We ran DFT-PBEsol on orthorhombic Zr3TiTa2Ge4 (zirconium titanium tantalum germanide) (Amm2, #38) and found that its cell volume V (20 atoms) is 348.1 Å³.
We ran MACE-MPA-0 (machine-learned potential) on rhombohedral Al3InGa4As8 (aluminum indium gallium arsenide) (R3m, #160) and found that its unit cell volume (hexagonal axes) is 1166 Å³ and its number of formula units Z is 3.
When monoclinic BaPb2O3 (barium lead oxide) (Cm, #8) is calculated with r²SCAN+rVV10, the unit-cell volume is 231.7 Å³ and the number of formula units Z is 2.
When monoclinic Ca2ZnCdP2 (calcium zinc cadmium phosphide) (P2/m, #10) is calculated with MACE-MPA-0 (machine-learned potential), the unit cell volume is 279.5 Å³ and the number of formula units Z is 2.